{"formula": "Sr2Al2Br", "sg": "#166", "xc": "r2SCAN+rVV10", "⟨V_Bader⟩(Sr) [Å³]": 21.8, "⟨V_Bader⟩(Al) [Å³]": 31.6, "⟨V_Bader⟩(Br) [Å³]": 42.5}
{"formula": "Y2MgIr4Sn3", "sg": "#115", "xc": "DFT (r2SCAN)", "⟨V_Bader⟩(Y) [Å³]": 16.3, "⟨V_Bader⟩(Mg) [Å³]": 5.8, "⟨V_Bader⟩(Ir) [Å³]": 26.9, "⟨V_Bader⟩(Sn) [Å³]": 19.7}
{"formula": "YRhGa5", "sg": "#123", "xc": "DFT (r2SCAN)", "⟨V_Bader⟩(Y) [Å³]": 14.9, "⟨V_Bader⟩(Rh) [Å³]": 19.6, "⟨V_Bader⟩(Ga) [Å³]": 18.2}
{"formula": "La6Sn2SbSe3", "sg": "#12", "xc": "r2SCAN+rVV10", "⟨V_Bader⟩(La) [Å³]": 24.4, "⟨V_Bader⟩(Sn) [Å³]": 43.2, "⟨V_Bader⟩(Sb) [Å³]": 42.9, "⟨V_Bader⟩(Se) [Å³]": 35.4}
{"formula": "Ba2FeInO5", "sg": "Cmc21", "xc": "r2SCAN+U", "⟨V_Bader⟩(Ba) [Å³]": 22.8, "⟨V_Bader⟩(Fe) [Å³]": 9.7, "⟨V_Bader⟩(In) [Å³]": 12.6, "⟨V_Bader⟩(O) [Å³]": 15.1}
{"formula": "AgGaAl2", "sg": "#123", "xc": "DFT (r2SCAN)", "⟨V_Bader⟩(Ag) [Å³]": 20.0, "⟨V_Bader⟩(Ga) [Å³]": 18.8, "⟨V_Bader⟩(Al) [Å³]": 13.8}
{"formula": "K2GaAs2", "sg": "#14", "xc": "r2SCAN+rVV10", "⟨V_Bader⟩(K) [Å³]": 23.3, "⟨V_Bader⟩(Ga) [Å³]": 22.2, "⟨V_Bader⟩(As) [Å³]": 42.0}
{"formula": "SrNiZn", "sg": "#12", "xc": "DFT (r2SCAN)", "⟨V_Bader⟩(Sr) [Å³]": 20.5, "⟨V_Bader⟩(Ni) [Å³]": 21.1, "⟨V_Bader⟩(Zn) [Å³]": 22.9}